RbMn4AsSe3 (Amm2); r2SCAN+rVV10; unit cell volume (Z = 2) 492.3 Å³
C38H22Br2N2O6Zn (P-1, no. 2); r2SCAN+rVV10; volume of the conventional unit cell 744.8 Å³; number of formula units Z 1
Ag3RbTe2 (P-3m1, no. 164); PET-OMat-S (machine-learned potential); unit cell volume (Z = 1) 231.3 Å³
MoGaO4 (I41/a, no. 88); DFT (r2SCAN); volume of the unit cell 231.8 Å³; number of formula units Z 4
Pd2V2C (R-3m, no. 166); hybrid DFT (HSE06); conventional cell volume (hexagonal axes) 182.9 Å³; number of atoms in the cell 15; volume per atom 12.19 Å³
ordered In0.75Al0.25As0.5P0.5 (P3m1, no. 156); DFT-PBEsol; unit cell volume (8 atoms) 203.0 Å³
Co9WV2 (R3m, no. 160); DFT-PBE; conventional cell volume (hexagonal axes) 398.9 Å³; number of atoms in the cell 36
Ba2Al3Ge (P-6m2); SevenNet-0 (machine-learned potential); unit cell volume 182.4 Å³; number of atoms in the cell 6
Sn2Co2Ni (Pmma, no. 51); MACE-MPA-0 (machine-learned potential); volume of the unit cell 150.4 Å³; number of formula units Z 2
Na2SiTe4 (P21/c); HSEsol; unit-cell volume 895.2 Å³; number of atoms in the cell 28
GdRbTe4 (P4/nbm, no. 125); r2SCAN+rVV10; unit cell volume (12 atoms) 424.3 Å³; volume per atom 35.36 Å³
InCuSe2 (C2/m, no. 12); DFT-PBEsol; unit cell volume 646.9 Å³; number of formula units Z 8
TaYPb2F12 (C222, no. 21); PET-MAD-S 1.6 (machine-learned potential); unit cell volume 464.3 Å³; number of atoms in the cell 32
Al2ScSi (I-4m2, no. 119); PET-MAD-S 1.6 (machine-learned potential); conventional cell volume 132.0 Å³; number of atoms in the cell 8
Ti2GeSiO8 (C2, no. 5); DFT (LDA); cell volume V 451.1 Å³; number of formula units Z 2; volume per atom 18.79 Å³
2H-GaAgO2; DFT-PBEsol; unit cell volume (Z = 2) 95.44 Å³; volume per atom 11.93 Å³
HgZr2N2 (P4mm, no. 99); DFT-PBEsol; unit cell volume (5 atoms) 92.54 Å³
SnCaS2 (Pmn21, no. 31); DFT (r2SCAN); unit cell volume 194.6 Å³; number of atoms in the cell 8; volume per atom 24.32 Å³
ordered Hg0.5Zn0.5O (I-42d, no. 122); r2SCAN+rVV10; unit cell volume 226.7 Å³; number of atoms in the cell 16
MgCu3Na2O6 (P-1, no. 2); DFT (r2SCAN); conventional cell volume 128.4 Å³; number of atoms in the cell 12
InPd5Mn2 (Pbam, no. 55); DFT (r2SCAN); cell volume (Z = 2) 247.8 Å³
ordered Ta0.2Nb0.8As (C2/m, no. 12); MACE-MPA-0 (machine-learned potential); conventional cell volume 364.9 Å³; number of atoms in the cell 20
CaSr2SbBr3 (P4/mmm, no. 123); PET-OMAD-S (machine-learned potential); volume of the conventional unit cell 244.6 Å³; number of formula units Z 1
Ga2InLuN4 (I-4, no. 82); PET-MAD-S 1.6 (machine-learned potential); volume of the conventional unit cell (16 atoms) 215.7 Å³